Calculated properties

Task: estimate the PBEsol result for Cs2 F6 Na1 Ni1 (Fm$\bar{3}$m) (remark: another spin order may be lower).
Answer: net magnetic moment per f.u. 1.0 Bohr magnetons

Q: What does r2SCAN give for Be3 Fe1 Ru2 (P6$_{3}$/mmc)?
A: The total magnetization is 0.00 μB per formula unit.

Task: estimate the r²SCAN+U result for tetragonal perovskite KCrF$_{3}$.
Answer: magnetic moment 0.00 μB/formula unit

Task: estimate the r2SCAN result for Li4ZrO4 (Cmcm).
Answer: total magnetic moment 0.00 μB/formula unit